Simulation summary

Q: What does DFT-r2SCAN give for PtGa3 (space group Cmcm)?
A: The electronic DOS at the Fermi energy is 0.24 per eV per atom.

Task: estimate the DFT-r2SCAN result for ScPd2Zn10 (space group Fmmm).
Answer: electronic DOS at the Fermi energy 0.41 per eV per atom

Q: What does r²SCAN+rVV10 give for CaGa2Bi2 (space group R-3m)?
A: The electronic DOS at the Fermi energy is 0.052 per eV per atom.

Q: What does DFT-r2SCAN give for V2Fe3Zn (space group P4/mmm)?
A: The electronic DOS at the Fermi energy is 0.65 per eV per atom.

Q: What does DFT-r2SCAN give for BaCrS3 (space group P63/mmc)?
A: The electronic DOS at the Fermi energy is 0.83 per eV per atom.

Task: estimate the DFT-r2SCAN result for BaRhBN (space group P4/nmm).
Answer: electronic DOS at the Fermi energy 0.52 per eV per atom

Q: What does r²SCAN+rVV10 give for Ba4GeBi4 (space group P42/nmc)?
A: The electronic DOS at the Fermi energy is 0.13 per eV per atom.

Task: estimate the DFT-r2SCAN result for V3Rh3Pt2 (space group Pmmm).
Answer: electronic DOS at the Fermi energy 0.79 per eV per atom

Q: What does DFT-r2SCAN give for YMgRh (space group P-62m)?
A: The electronic DOS at the Fermi energy is 0.52 per eV per atom.

Task: estimate the DFT-r2SCAN result for Y2TiPt4Ge3 (space group P-4m2).
Answer: electronic DOS at the Fermi energy 0.75 per eV per atom

Q: What does DFT-r2SCAN give for Mg4CoSn (space group Immm)?
A: The electronic DOS at the Fermi energy is 0.19 per eV per atom.

Task: estimate the DFT-r2SCAN result for Ca2Pt4InSn3 (space group P-4m2).
Answer: electronic DOS at the Fermi energy 0.47 per eV per atom

Task: estimate the DFT-r2SCAN result for Ca2Rh2InSn3 (space group Cm).
Answer: electronic DOS at the Fermi energy 0.39 per eV per atom

Q: What does DFT-r2SCAN give for Au2PbP2 (space group Cmcm)?
A: The electronic DOS at the Fermi energy is 0.34 per eV per atom.

Task: estimate the DFT-r2SCAN result for Y8AgIn3 (space group P63mc).
Answer: electronic DOS at the Fermi energy 0.76 per eV per atom

Task: estimate the DFT-r2SCAN result for YMgSi2 (space group Pnma).
Answer: electronic DOS at the Fermi energy 0.26 per eV per atom

Q: What does DFT-r2SCAN give for Ca2ZnPtO6 (space group P21/c)?
A: The electronic DOS at the Fermi energy is 0.42 per eV per atom.

Q: What does DFT-r2SCAN give for Ta3AsS3 (space group P63/m)?
A: The electronic DOS at the Fermi energy is 0.37 per eV per atom.

Q: What does r²SCAN+rVV10 give for Ca2AgAuBi2 (space group Pm)?
A: The electronic DOS at the Fermi energy is 0.035 per eV per atom.

Task: estimate the DFT-r2SCAN result for NiRh6Ir (space group C2/m).
Answer: electronic DOS at the Fermi energy 1.16 per eV per atom

Task: estimate the DFT-r2SCAN result for Cr2RhPt9 (space group P4/mmm).
Answer: electronic DOS at the Fermi energy 1.28 per eV per atom

Task: estimate the DFT-r2SCAN result for YAl2Sn (space group P4/mmm).
Answer: electronic DOS at the Fermi energy 0.48 per eV per atom

Q: What does DFT-r2SCAN give for Nb4C2BiAs (space group P-6m2)?
A: The electronic DOS at the Fermi energy is 0.42 per eV per atom.

Q: What does r²SCAN+rVV10 give for Ba2RuIrSi2 (space group P-4m2)?
A: The electronic DOS at the Fermi energy is 0.44 per eV per atom.